Formula  Symmetry  Method  Result
ScCu4In  F-43m  GGA-PBE  volume of the unit cell 357.1 Å³; number of formula units Z 4
GaInSe₂  P-6m2  vdW-DF-cx  cell volume 217.4 Å³; number of formula units Z 2
CuMo₄NbPt₂  P-4m2  GGA-PBEsol  unit cell volume (Z = 1) 120.8 Å³
LiNa₂Se₃  Cm  r²SCAN  cell volume 612.3 Å³; number of formula units Z 4; volume per atom 25.51 Å³
Al₃AsGaSb₃  P3m1  r²SCAN+SOC  volume of the unit cell 222.5 Å³; number of formula units Z 1
Ra4TiO6  Amm2  r²SCAN  unit-cell volume (Z = 4) 841.7 Å³; volume per atom 19.13 Å³
Sc₄Sr₃Zn₁₀  P-6m2  r²SCAN+rVV10  cell volume V (Z = 1) 389.5 Å³
β-O₄SnW  -  HSE  volume of the conventional unit cell 438.0 Å³; number of formula units Z 4